Computed values

According to PBE, AlBaSi (space group P4/nmm) has a unit cell volume (Z = 2) of 180.1 Å³.
According to PBE, ilmenite-type lithium niobate (space group R-3) has a unit cell volume (hexagonal axes, Z = 6) of 343.8 Å³ and a volume per atom of 11.46 Å³.
At the r2SCAN level, In2ScYN4 (space group P-42m) shows a unit cell volume (Z = 1) of 127.4 Å³ and a volume per atom of 15.92 Å³.
According to r2SCAN+U, Ni2AgKF6 (space group P4/mmm) has a unit cell volume of 125.8 Å³ and a number of atoms in the cell of 10.
According to MACE-MPA-0 (machine-learned potential), Na3AgO2 (space group Ibam) has a unit cell volume of 367.6 Å³ and a number of formula units Z of 4.
According to PBE+D3(BJ), NbPBr (space group P-6m2) has a unit cell volume of 116.0 Å³, a number of formula units Z of 2 and a volume per atom of 19.33 Å³.
At the PBE level, ZrSe2 (space group P42/nmc) shows a unit cell volume (Z = 2) of 145.6 Å³.
According to r2SCAN, GaRuNiNb (space group I-4m2) has a unit cell volume of 111.4 Å³ and a number of formula units Z of 2.
At the r2SCAN+rVV10 level, HgBe4Se5 (space group Pna21) shows a unit cell volume (40 atoms) of 757.6 Å³.
At the r2SCAN level, bismuth niobate (space group P2/c) shows a unit cell volume of 158.6 Å³ and a number of formula units Z of 2.
At the PBE level, TaWC2 (space group P-6m2) shows a unit cell volume of 50.67 Å³ and a number of atoms in the cell of 4.
At the r2SCAN level, Pd5La (space group P6/mmm) shows a unit cell volume of 110.6 Å³ and a number of atoms in the cell of 6.
At the revPBE level, GaPd2 (space group Pnma) shows a unit cell volume (12 atoms) of 184.0 Å³.
At the r2SCAN level, MgPb2H6 (space group I4/mmm) shows a unit cell volume (18 atoms) of 220.5 Å³.
At the r2SCAN level, Ta2OsThO3 (space group Cmme) shows a unit cell volume of 414.7 Å³ and a number of atoms in the cell of 28.
At the PBEsol, at 300 K with vibrations, on the crystal relaxed again in that level, wulfenite (lead molybdate) shows a unit cell volume of 359.5 Å³ and a number of atoms in the cell of 24.
At the r2SCAN level, SrTiO5Te (space group P-1) shows a unit cell volume (16 atoms) of 262.7 Å³.
According to PET-MAD-S 1.6+D3(BJ) (machine-learned potential), InK4IBr4 (space group I4/m) has a unit cell volume of 736.0 Å³ and a number of atoms in the cell of 20.
According to LDA, IrOsSe4 (space group P2/m) has a unit cell volume (6 atoms) of 118.1 Å³.
At the PBEsol level, TlRb2IBr2 (space group P-3m1) shows a unit cell volume of 208.7 Å³ and a number of formula units Z of 1.
At the LDA level, Ni3Ru3MoTi (space group P4mm) shows a unit cell volume of 99.16 Å³ and a number of atoms in the cell of 8.
At the HSE06 level, Al2B4SbPAs4 (space group Cm) shows a unit cell volume (24 atoms) of 401.9 Å³.
According to r2SCAN, CdZnGe2O6 (space group R3) has a unit cell volume (hexagonal axes) of 318.3 Å³, a number of atoms in the cell of 30 and a volume per atom of 10.61 Å³.
According to r2SCAN, cubic Laves phase Mg2La has a unit cell volume of 679.9 Å³, a number of formula units Z of 8 and a volume per atom of 28.33 Å³.